{"compound": "Co2NbSe2", "space_group": "Pnma", "method": "r²SCAN+rVV10", "enthalpy of formation [eV atom⁻¹]": -0.4}
{"compound": "Ti4O5", "space_group": "I4/m", "method": "MACE-MPA-0 (machine-learned potential)", "enthalpy of formation [eV atom⁻¹]": -2.8}
{"compound": "LaVF7", "space_group": "P2_1/c", "method": "r²SCAN+U+rVV10", "enthalpy of formation [eV atom⁻¹]": -3.7}
{"compound": "Pt3Cu", "space_group": "I4/mmm", "method": "r2SCAN meta-GGA", "enthalpy of formation [eV atom⁻¹]": -0.1}
{"compound": "YAuTe2", "space_group": "Amm2", "method": "r²SCAN+rVV10", "enthalpy of formation [eV atom⁻¹]": -1.0}
{"compound": "Ni3Ir7", "space_group": "C2/m", "method": "r2SCAN meta-GGA", "enthalpy of formation [eV atom⁻¹]": 0.1}
{"compound": "Yb6RuO12", "space_group": "R-3", "method": "r2SCAN meta-GGA", "enthalpy of formation [eV atom⁻¹]": -3.0}
{"compound": "RbCu4P3", "space_group": "R-3m", "method": "r2SCAN meta-GGA", "enthalpy of formation [eV atom⁻¹]": -0.2}
{"compound": "Ag2Ga13", "space_group": "R-3m", "method": "r2SCAN meta-GGA", "enthalpy of formation [eV atom⁻¹]": 0.1}
{"compound": "VMnCoGa", "space_group": "F-43m", "system": "no spin", "method": "r2SCAN meta-GGA", "enthalpy of formation [eV atom⁻¹]": -0.2}
{"compound": "SrZnSn2", "space_group": "P2_1/m", "method": "r2SCAN meta-GGA", "enthalpy of formation [eV atom⁻¹]": -0.5}
{"compound": "FeCoNi3", "space_group": "Cmcm", "method": "r2SCAN meta-GGA", "enthalpy of formation [eV atom⁻¹]": -0.1}